Computed values

## Zr3Nb3Ir2 [Pmm2]
HSE results
conventional cell volume: 144.8 Å³
number of atoms in the cell: 8